At the r2SCANh level, MgZrN₂ (magnesium zirconium nitride) [R-3m] shows a cell volume V (hexagonal axes, 12 atoms) of 136.9 Å³. According to DFT-LDA, Ni3CuO [Pm-3m] has a cell volume of 49.73 Å³ and a number of formula units Z of 1. At the PET-OMat-S+D3(BJ) (machine-learned potential) level, SiSSe [P3m1] shows a cell volume of 59.32 Å³ and a number of atoms in the cell of 3. At the r²SCAN level, Cs₂KOI [P4/mmm] shows a volume of the conventional unit cell (5 atoms) of 186.5 Å³ and a volume per atom of 37.30 Å³.